Calculated properties

Crystal; Space group; Method; Result
Ti2RuCu; P4/mmm, No. 123; GAM; "conventional cell volume 58.93 Å³; number of atoms in the cell 4; volume per atom 14.73 Å³"
GaIn3As3Sb; Cm, No. 8; PET-OMat-S (machine-learned potential); "unit cell volume 475.2 Å³; number of formula units Z 2"
ScNbO4; F-43m; SevenNet-0+D3(BJ) (machine-learned potential); "unit-cell volume 694.0 Å³; number of formula units Z 4"
URe3O12; Im-3m, No. 229; GAM; "unit cell volume 464.6 Å³; number of atoms in the cell 32"
Mg2CdO3; P-3m1, No. 164; DFT (PBEsol); "unit cell volume 63.42 Å³; number of formula units Z 1; volume per atom 10.57 Å³"
AsSBr; P2_1/m, No. 11; rVV10; "unit-cell volume 155.4 Å³; number of atoms in the cell 6"
MgIn2O4; Pnma, No. 62; DFT (r2SCAN); "unit-cell volume 329.6 Å³; number of atoms in the cell 28"
Al2Nb; P6/mmm, No. 191; RPBE; "volume of the conventional unit cell 49.95 Å³; number of atoms in the cell 3; volume per atom 16.65 Å³"
SmAg2Zn; C2/c; DFT (r2SCAN); "unit cell volume 342.4 Å³; number of formula units Z 4"
Ba2Pd2TeSe; C2/m, No. 12; SevenNet-0 (machine-learned potential); "volume of the conventional unit cell 685.5 Å³; number of formula units Z 4; volume per atom 28.56 Å³"
anatase-type ZrO2; -; vdW-DF2; "unit cell volume 183.3 Å³; number of atoms in the cell 12"
Ta2CN; P4/mmm, No. 123; DFT (r2SCAN); "cell volume 43.43 Å³; number of atoms in the cell 4"
Ti3Pt2PdGa2Al; Amm2, No. 38; SevenNet-l3i5 (machine-learned potential); "volume of the unit cell 284.6 Å³; number of atoms in the cell 18"
ordered Ir3Si0.5Ge0.5; I-42m, No. 121; PET-MAD-S 1.6 (machine-learned potential); "conventional cell volume 223.3 Å³; number of atoms in the cell 16"
C16 Zr2Ni; I4/mcm, No. 140; DFT (r2SCAN); "unit cell volume 219.7 Å³; number of formula units Z 4"
Ni9IrGa2; P4/mmm, No. 123; DFT (r2SCAN); "unit cell volume 135.2 Å³; number of atoms in the cell 12"
Mg5Pt6Al; Immm, No. 71; DFT (r2SCAN); "cell volume 365.0 Å³; number of atoms in the cell 24"
ScSe2; C2/m, No. 12; DFT (r2SCAN); "unit-cell volume 277.8 Å³; number of atoms in the cell 12; volume per atom 23.15 Å³"
Sc2GaY3N6; Cm, No. 8; PET-MAD-S 1.6+D3(BJ) (machine-learned potential); "volume of the unit cell 311.9 Å³; number of atoms in the cell 24; volume per atom 13.00 Å³"
Cs2O; Pnnm, No. 58; r²SCAN+rVV10; "conventional cell volume 187.1 Å³; number of atoms in the cell 6"
Ca3AsSb; Pm-3m, No. 221; DFT (PBEsol); "unit cell volume 159.6 Å³; number of formula units Z 1"
Ti3O4Te2; P-3m1, No. 164; PBE+D3(BJ); "cell volume 136.9 Å³; number of atoms in the cell 9"
La4RuSe3; P2/c, No. 13; r²SCAN+rVV10; "unit cell volume 454.1 Å³; number of atoms in the cell 16"
Ti2MoSn; Cmcm, No. 63; DFT (PBEsol); "conventional cell volume 267.5 Å³; number of formula units Z 4"
ScAu2; I4/mmm, No. 139; DFT (r2SCAN); "cell volume 109.8 Å³; number of formula units Z 2"
CaCuBiTe3; P2_1/m, No. 11; DFT (r2SCAN); "volume of the unit cell 366.6 Å³; number of formula units Z 2"
InGaPSb; Pm; PET-OMAD-S (machine-learned potential); "conventional cell volume 213.9 Å³; number of formula units Z 2"
LaPt4CuGa2; R-3m, No. 166; vdW-DF2; "cell volume V (hexagonal axes, 24 atoms) 470.2 Å³; volume per atom 19.59 Å³"
ordered Sn0.5GeSi1.5N4; C2/m, No. 12; DFT (PBEsol); "unit cell volume 269.9 Å³; number of atoms in the cell 28"
β-FeP4; -; PET-OMat-S (machine-learned potential); "unit cell volume (Z = 8) 580.6 Å³; volume per atom 14.51 Å³"
AgGeSiAs2P; P1, No. 1; DFT (r2SCAN); "unit-cell volume (Z = 1) 131.8 Å³; volume per atom 21.97 Å³"
TaNbCo6; P-6m2; PW91; "unit cell volume 96.18 Å³; number of formula units Z 1; volume per atom 12.02 Å³"